## α-CaF2(311) slab, 6.5 Å thick layer
DFT-HSE06 results
E_surf: 0.9 J/m²
measured: CaF2 (Fm-3m): surface energy = 0.45 J/m² (298 K)